Calculated properties

vdW-DF2 predicts that a (100) film of Y2Pd2In (about 8 Å thick) has a workfunction of 3.6 eV.
r2SCAN predicts that the (100) surface of L12 Ni3Pd [Pm-3m] (ending in NiPd over 2 Ni) has a workfunction of 4.9 eV.